formula	symmetry	method	remark	result
GaAl7Sb2As6	Pm	DFT-r2SCAN	-	cell volume 390.4 Å³; number of atoms in the cell 16
Cu₄MgCo₅O₁₀	Pm	r2SCAN+U	-	cell volume 402.4 Å³; number of formula units Z 2; volume per atom 10.06 Å³
Ti₄ZnInC₂	P-6m2	DFT-PBEsol	-	cell volume (8 atoms) 112.5 Å³; volume per atom 14.06 Å³
Sr₃Cu₂Al₂O₅Se₂	I4/mmm	DFT-r2SCAN	-	cell volume (28 atoms) 402.1 Å³; volume per atom 14.36 Å³
ZrFeRhGa	F-43m	HSEsol	-	cell volume (16 atoms) 226.4 Å³
Pd₃RuSi₈	Pm-3m	MS-B86bl	-	cell volume 186.6 Å³; number of atoms in the cell 12
Zn2NiCu	P4/mmm	r2SCAN+rVV10	-	cell volume (4 atoms) 47.49 Å³
Ga₂GeSiO₇	Cm	MACE-MPA-0 (machine-learned potential)	-	cell volume (Z = 2) 250.2 Å³; volume per atom 11.37 Å³
Ag₃Cd₂AsO₆	C2/m	r2SCAN+D3(BJ)	-	cell volume (Z = 2) 333.3 Å³
WMoC₂	Imm2	DFT-PBEsol	-	cell volume (16 atoms) 163.6 Å³
Ta₂Si	P6₃/mmc	DFT (LDA)	-	cell volume (6 atoms) 93.43 Å³
Rb₃BiAs₆Se₁₂	P-3	DFT-r2SCAN	-	cell volume (22 atoms) 696.8 Å³
SrPdAg	P-6m2	PET-OMat-S (machine-learned potential)	-	cell volume 76.72 Å³; number of formula units Z 1
Au₂HgSiS₂Se₂	Fmm2	WC	-	cell volume 754.9 Å³; number of formula units Z 4; volume per atom 23.59 Å³
KMg₄P₃	R-3m	DFT-r2SCAN	-	cell volume (hexagonal axes) 558.0 Å³; number of formula units Z 3
WAsI	P-6m2	rev-vdW-DF2	-	cell volume 128.6 Å³; number of formula units Z 2; volume per atom 21.43 Å³
La6RhAu2C	P21/c	DFT-r2SCAN	-	cell volume 573.4 Å³; number of atoms in the cell 20; volume per atom 28.67 Å³
Ni₃Zn₃Ge₂	Pmm2	vdW-DF-C09	-	cell volume 102.2 Å³; number of formula units Z 1; volume per atom 12.77 Å³
IrPdCuGa	F-43m	optB88-vdW	-	cell volume 224.7 Å³; number of formula units Z 4
Li₂MgSi	F-43m	DFT-PBEsol	-	cell volume 254.1 Å³; number of formula units Z 4
Ge₃TiO₈	C2/m	SevenNet-l3i5+D3(BJ) (machine-learned potential)	-	cell volume (24 atoms) 235.7 Å³
Li₃PdGa₃O₈	R-3m	DFT-r2SCAN	-	cell volume (hexagonal axes, 45 atoms) 432.4 Å³
Pb₃HfZr₂O₉	Cmmm	MACE-MPA-0 (machine-learned potential)	-	cell volume (30 atoms) 443.0 Å³
alpha′-Ag3In	Pm-3m	DFT-PBEsol	-	cell volume (Z = 1) 70.95 Å³
Ca₃AgAl₃Sn₂	P-62m	DFT-PBEsol	-	cell volume 205.1 Å³; number of formula units Z 1; volume per atom 22.79 Å³
CsRbLiRhBr₆	P3m1	DFT-HSE06	-	cell volume (Z = 1) 322.9 Å³; volume per atom 32.29 Å³
Al₂InNP₂	Pm	MACE-MPA-0 (machine-learned potential)	-	cell volume (Z = 2) 220.6 Å³
TiAuSi₂	P4/mmm	DFT-PBEsol	-	cell volume (Z = 1) 58.92 Å³
Mg5Rh6Si	Cmmm	DFT-r2SCAN	-	cell volume 340.7 Å³; number of formula units Z 2
HgIn₄P₄Se	R3m	DFT-HSE06	-	cell volume (hexagonal axes, 30 atoms) 790.0 Å³
InBP2	P-4m2	r2SCAN+D3(BJ)	-	cell volume 70.34 Å³; number of atoms in the cell 4
AuS	P21/c	DFT (LDA)	doubtful: it relaxed to a cell whose proportions differ from the given one's by over 8%	cell volume (8 atoms) 147.9 Å³; volume per atom 18.49 Å³